CuNi (space group #141) by r²SCAN => n(Ni 3d) per atom summed over filled states 8.9, nickel 3d band centre (filled states only, Fermi level at zero) -1.82 eV, n(Cu 3d) per atom summed over filled states 9.8, copper 3d band centre (filled states only, Fermi level at zero) -3.07 eV
MgAs2O6 (space group #136) by r2SCAN+rVV10 => E_form -1.73 eV per atom
NiIr5 (space group #123) by GGA-PBEsol => density of electronic states g(E) within roughly 0.2 eV on either side of the Fermi level 1.046 states/eV per atom
Ti5Sr4Si4O22 (space group #12) by r²SCAN => lattice vibrational free energy at 50 K 78 meV per atom, lattice vibrational free energy at 100 K 77 meV per atom, lattice vibrational free energy at 200 K 69 meV per atom, lattice vibrational free energy at 298 K 54 meV per atom, lattice vibrational free energy at 600 K -24 meV per atom, lattice vibrational free energy at 1000 K -182 meV per atom
Pd3InAs3 (space group P21) by r2SCAN+rVV10 => E_form -0.38 eV per atom
Co3Eu2O8 (space group #12) by r2SCAN+U => CBM effective mass 43.00 m0
Z-phase NbCrN, double counting: fixed, bands: pbesol, kelvin: 600 by PBEsol+DMFT at 600 K with a fixed double counting => share of the density of states projected onto magnetic ions at the poorer gap edge in dynamical mean-field theory (0 if there is no gap or a wide band sets it) 0.00 %
ScClF2 (space group C2/m) by HSE06+D3 => net magnetization 0.00 Bohr magnetons per atom